compound; space group; functional; bulk modulus [GPa]
Mo₄Bi₂SrO₁₆; C2/c; r2SCAN+rVV10; 60
BaGeS3; P21/c; r2SCAN; 28
Ga₂IrY; Cmcm; r2SCAN; 106
NiCaC₂; Amm2; r2SCAN; 120
C₈H₆CrO₄; P-1; r2SCAN+rVV10; 11
Sn₆Rh₆Ca; Immm; r2SCAN; 146
Bi₃Sc₄Te; Cmmm; PET-MAD-S 1.6 (machine-learned potential); 59
SrAg2GeS4; I222; r2SCAN; 48
MnY₄Se₇; Cm; r2SCAN+rVV10; 68
AlTcGe; Cmcm; r2SCAN; 185
TbMo6S8; R-3; r2SCAN; 96
Ca2AgAu2; Immm; r2SCAN; 62
CuPd₅; P-6m2; r2SCAN; 179
(VO)2(SeO3)2·5H2O; C2/c; r2SCAN+U+rVV10; 38
PbGeAs₂O₈; C2/m; SevenNet-l3i5 (machine-learned potential); 60
GaAlCo₄Fe₂C₂; I4/mmm; PBEsol; 255
Ag₇Ni; I4/mmm; r2SCAN; 113
AgRhMo₂; Pmmm; PBEsol; 237
GaMg₂BaGe; I4mm; r2SCAN; 45
RuNi₃Ti₄; P4/mmm; r2SCAN; 182
TaSnAlO₆; P-31c; r2SCAN; 221
CoPdFe₂Mn₂; P2/m; MACE-MPA-0 (machine-learned potential); 90
Ir₃TmB₂; P6/mmm; r2SCAN; 270
RuWHf₂; P4/mmm; PBEsol; 201
C₈H₁₀BaN₄O₈; P-1; r2SCAN+rVV10; 36
Sn₃Pd₂Mg₄; C2/m; r2SCAN; 69
PbFrF₃; R3c; B3LYP+SOC; 21
Pd₃BaGe; Imma; r2SCAN; 86
HgMgLi₂N₂; R3m; PBEsol; 94
Nb₂Pd₃Ni₃Li₄O₁₆; P1; r2SCAN+U; 138
IrCoLaSi₂; I-4m2; r2SCAN; 138
Zn₄MgGe; F-43m; r2SCAN; 75